MnFePt14 (space group Amm2) by r²SCAN -> Mn 3d orbital occupancy per atom 5.5, centroid of the occupied Mn 3d PDOS (E_F = 0) -3.05 eV, Fe 3d orbital occupancy per atom 6.4, centroid of the occupied Fe 3d PDOS (E_F = 0) -4.12 eV, Pt 5d orbital occupancy per atom 9.0, centroid of the occupied Pt 5d PDOS (E_F = 0) -3.43 eV